Crystal; Space group; System; Theory; Remark; Result; measured
hcp Y; P63/mmc; -; BLYP; -; "unit-cell parameter a 3.691 Å; c-axis length 5.717 Å"; a = 3.65, c = 5.73 Å (hexagonal)
Ti2Ru3Ni2Al3; P4mm; -; DFT (r2SCAN); -; "unit-cell parameter a 3.027 Å; c-axis length 14.49 Å; density 7.466 g/cm3; average distance from each atom to its closest neighbor 2.566 Å"; -
Mn2OsSi; Pmmm; +2.4% biaxial strain in the (100) plane; DFT-PBEsol; doubtful; "unit-cell parameter a 2.834 Å; unit-cell edge length b 4.119 Å; c-axis length 4.205 Å; density 11.10 g/cm3; average distance from each atom to its closest neighbor 2.500 Å; distance from osmium to the closest atom in its first coordination shell 2.500 Å"; -
WPd3; I4/mmm; -; DFT (r2SCAN); -; "unit-cell parameter a 3.848 Å; c-axis length 7.979 Å; density 14.14 g/cm3; average distance from each atom to its closest neighbor 2.721 Å; distance from tungsten to the closest atom in its first coordination shell 2.721 Å; largest W–ligand distance in the first coordination shell 2.771 Å"; -
As2GeO5; Cmc2_1; -; DFT (r2SCAN); doubtful: two programs disagree under PBEsol; "unit-cell parameter a 17.51 Å; average distance from the As site to its 6 nearest neighbors 2.349 Å"; -
LaBrI2; Cmcm; (010) biaxial strain, ε = -3%; HSE06+D3; -; "unit-cell parameter a 4.214 Å; unit-cell edge length b 14.40 Å; c-axis length 9.642 Å; density 5.365 g/cm3; average distance from each atom to its closest neighbor 3.104 Å; distance from iodine to the closest atom in its first coordination shell 3.268 Å"; -
FeNi4Zn3; P4/mmm; -; DFT-PBEsol; -; "unit-cell parameter a 2.601 Å; c-axis length 13.38 Å; density 8.927 g/cm3; average distance from each atom to its closest neighbor 2.477 Å; distance from nickel to the closest atom in its first coordination shell 2.453 Å; largest Ni–ligand distance in the first coordination shell 2.601 Å"; -
MoNi4; I4/m; (001) biaxial strain, ε = +3%; DFT (r2SCAN); -; "unit-cell parameter a 5.841 Å; c-axis length 3.386 Å; density 9.507 g/cm3; average distance from each atom to its closest neighbor 2.502 Å; distance from molybdenum to the closest atom in its first coordination shell 2.510 Å; largest Mo–ligand distance in the first coordination shell 2.610 Å"; unstrained MoNi4 (D1a, I4/m): a = 5.72, c = 3.56 Å